With r²SCAN, we obtain for SnCaP2O8 (space group #12) a unit cell volume of 302.8 Å³ and a number of atoms in the cell of 24.